Q: What does r2SCAN meta-GGA give for Sc6FeTe2 (P-62m)?
A: The resistivity times mean free path along worst axis is 42.5 ×10⁻¹⁶ Ω m² and the spin polarisation of current is 17 %.

Task: estimate the r2SCAN meta-GGA result for Zr2ZnGa3 (Fmmm).
Answer: resistivity times mean free path along worst axis 44.4 ×10⁻¹⁶ Ω m²

Task: estimate the r2SCAN meta-GGA result for Sc4RuCu2In (R-3m).
Answer: resistivity times mean free path along worst axis 20.0 ×10⁻¹⁶ Ω m²

Q: What does r2SCAN meta-GGA give for BaNi2Si2 (I4/mmm)?
A: The resistivity times mean free path along worst axis is 26.6 ×10⁻¹⁶ Ω m².

Q: What does r2SCAN meta-GGA give for YRu2Al2B (P4/mmm)?
A: The resistivity times mean free path along worst axis is 17.3 ×10⁻¹⁶ Ω m².

Q: What does r2SCAN meta-GGA give for Ba2SrBiO6 (P-31c)?
A: The resistivity times mean free path along worst axis is 122 ×10⁻¹⁶ Ω m² and the spin polarisation of current is -100 %.

Q: What does r2SCAN meta-GGA give for RhIr2Zn5 (I4/mmm)?
A: The resistivity times mean free path along worst axis is 21.3 ×10⁻¹⁶ Ω m².

Task: estimate the r2SCAN meta-GGA result for Ca3AgAu3 (Imm2).
Answer: resistivity times mean free path along worst axis 24.4 ×10⁻¹⁶ Ω m²

Task: estimate the r2SCAN meta-GGA result for HfTa3Fe8 (R3m).
Answer: resistivity times mean free path along worst axis 17.7 ×10⁻¹⁶ Ω m² and spin polarisation of current -13 %

Q: What does r2SCAN meta-GGA give for Sc2Mn2Sn2C (C2/m)?
A: The resistivity times mean free path along worst axis is 59.9 ×10⁻¹⁶ Ω m².

Q: What does r2SCAN meta-GGA give for ThNi2Al3 (P6/mmm)?
A: The resistivity times mean free path along worst axis is 17.9 ×10⁻¹⁶ Ω m².

Task: estimate the r2SCAN meta-GGA result for Hf2TaPt9 (P4/mmm).
Answer: resistivity times mean free path along worst axis 41.8 ×10⁻¹⁶ Ω m²

Task: estimate the r2SCAN meta-GGA result for Ta3Nb8Pt2 (P-1).
Answer: resistivity times mean free path along worst axis 17.2 ×10⁻¹⁶ Ω m²

Q: What does r2SCAN+rVV10 give for SrBiSb (P21/m)?
A: The resistivity times mean free path along worst axis is 286 ×10⁻¹⁶ Ω m².

Task: estimate the r2SCAN meta-GGA result for Pd5Au5In2 (C2/m).
Answer: resistivity times mean free path along worst axis 16.5 ×10⁻¹⁶ Ω m²

Task: estimate the r2SCAN meta-GGA result for ScRhIn2 (I4/mmm).
Answer: resistivity times mean free path along worst axis 17.1 ×10⁻¹⁶ Ω m²